First-principles data

TaNiCu (P-6m2, No. 187) by DFT (r2SCAN) → minimum nickel–copper bond distance d_min 2.40 angstrom, shortest Ta–Ta bond length 2.63 angstrom
Ta3Mn4Al (P4/mmm, No. 123) by DFT (r2SCAN) → minimum tantalum–manganese bond distance d_min 2.63 angstrom, minimum manganese–aluminum bond distance d_min 2.66 angstrom
AgBO2 (silver metaborate) (C2/m, No. 12) by DFT (r2SCAN) → minimum boron–oxygen bond distance d_min 1.47 angstrom, minimum silver–oxygen bond distance d_min 2.16 angstrom
KTl2BiCl6 (R3) by r2SCAN+rVV10 → minimum bismuth–chlorine bond distance d_min 2.70 angstrom, minimum potassium–chlorine bond distance d_min 2.99 angstrom, minimum thallium–chlorine bond distance d_min 3.17 angstrom
AgCrGeSe3 (Cmcm) by DFT (r2SCAN) → minimum silver–selenium bond distance d_min 2.53 angstrom, minimum chromium–selenium bond distance d_min 2.53 angstrom, minimum germanium–selenium bond distance d_min 2.55 angstrom
KLiCa2Cl6 (R3) by r2SCAN+rVV10 → minimum lithium–chlorine bond distance d_min 2.64 angstrom, minimum calcium–chlorine bond distance d_min 2.69 angstrom, minimum potassium–chlorine bond distance d_min 2.96 angstrom
Cs3AgMn2Cl9 (P-3m1) by r2SCAN+U+rVV10 → minimum manganese–chlorine bond distance d_min 2.45 angstrom, minimum silver–chlorine bond distance d_min 2.63 angstrom, minimum cesium–chlorine bond distance d_min 3.57 angstrom
Magnéli phase V5O9 by DFT (r2SCAN) → minimum vanadium–oxygen bond distance d_min 1.75 angstrom
PbErCuS3 (Cmcm, No. 63) by DFT (r2SCAN) → minimum copper–sulfur bond distance d_min 2.31 angstrom, minimum erbium–sulfur bond distance d_min 2.71 angstrom, minimum lead–sulfur bond distance d_min 3.02 angstrom
Ra3Mo2O6N2 (R-3m) by DFT (r2SCAN) → minimum molybdenum–nitrogen bond distance d_min 1.72 angstrom, minimum molybdenum–oxygen bond distance d_min 1.83 angstrom, minimum radium–nitrogen bond distance d_min 2.78 angstrom, minimum radium–oxygen bond distance d_min 2.86 angstrom
Na4YNp3Se8 (R-3m, No. 166) by r2SCAN+rVV10 → minimum yttrium–selenium bond distance d_min 2.88 angstrom, minimum neptunium–selenium bond distance d_min 2.93 angstrom, minimum sodium–selenium bond distance d_min 3.01 angstrom
HfTiCSb (P-3m1) by DFT (r2SCAN) → minimum titanium–carbon bond distance d_min 2.20 angstrom, minimum hafnium–carbon bond distance d_min 2.28 angstrom, minimum titanium–antimony bond distance d_min 2.87 angstrom